Simulation summary

Lu₂Pd₂In (P4/mbm, No. 127) was studied in r2SCAN, where its mean net atomic charge of Lu from Bader analysis equals 1.63 e, its mean net atomic charge of Pd from Bader analysis equals -1.41 e and its mean net atomic charge of In from Bader analysis equals -0.45 e.
Within r²SCAN+rVV10, KIn2AcBr6 (R3) is found to have a mean net atomic charge of K from Bader analysis of 0.85 e, a mean net atomic charge of In from Bader analysis of 0.73 e, a mean net atomic charge of Ac from Bader analysis of 2.16 e and a mean net atomic charge of Br from Bader analysis of -0.75 e.
Within r²SCAN+rVV10, Sr₂YS₃ (Fddd, No. 70) is found to have a mean net atomic charge of Sr from Bader analysis of 1.43 e, a mean net atomic charge of Y from Bader analysis of 1.88 e and a mean net atomic charge of S from Bader analysis of -1.58 e.
Ta₃Ni₇ (P1̄, No. 2) was studied in r2SCAN, where its mean net atomic charge of Ta from Bader analysis equals 1.32 e and its mean net atomic charge of Ni from Bader analysis equals -0.56 e.
RbInCr2O8 (C2/m) was studied in r2SCAN, where its mean net atomic charge of Rb from Bader analysis equals 0.92 e, its mean net atomic charge of In from Bader analysis equals 2.10 e, its mean net atomic charge of Cr from Bader analysis equals 2.21 e and its mean net atomic charge of O from Bader analysis equals -0.93 e.
Within r2SCAN, YPd₄In₃ (P4/mmm, No. 123) is found to have a mean net atomic charge of Y from Bader analysis of 1.75 e, a mean net atomic charge of Pd from Bader analysis of -0.78 e and a mean net atomic charge of In from Bader analysis of 0.46 e.
Within r²SCAN+rVV10, Cs₃Sr₂Br₇ (I4/mmm, No. 139) is found to have a mean net atomic charge of Cs from Bader analysis of 0.88 e, a mean net atomic charge of Sr from Bader analysis of 1.56 e and a mean net atomic charge of Br from Bader analysis of -0.82 e.
C₉H₂₁Bi (Pc, No. 7) was studied in r²SCAN+rVV10, where its mean net atomic charge of C from Bader analysis equals -0.09 e, its mean net atomic charge of Bi from Bader analysis equals 0.86 e and its mean net atomic charge of H from Bader analysis equals 0.00 e.
ZrZnGe (I4/mmm, No. 139) was studied in r2SCAN, where its mean net atomic charge of Zr from Bader analysis equals 1.42 e, its mean net atomic charge of Zn from Bader analysis equals -0.09 e and its mean net atomic charge of Ge from Bader analysis equals -1.33 e.
Within r²SCAN+rVV10, chromium selenide bromide (Pmmn, No. 59) is found to have a mean net atomic charge of Cr from Bader analysis of 1.33 e, a mean net atomic charge of Se from Bader analysis of -0.79 e and a mean net atomic charge of Br from Bader analysis of -0.54 e.
Within r2SCAN, Y3O3S (R-3) is found to have a mean net atomic charge of Y from Bader analysis of 2.06 e, a mean net atomic charge of O from Bader analysis of -1.46 e and a mean net atomic charge of S from Bader analysis of -1.49 e.
FrTaTeO₆ (P312, No. 149) was studied in r2SCAN, where its mean net atomic charge of Fr from Bader analysis equals 0.94 e, its mean net atomic charge of Ta from Bader analysis equals 3.01 e, its mean net atomic charge of Te from Bader analysis equals 3.41 e and its mean net atomic charge of O from Bader analysis equals -1.23 e.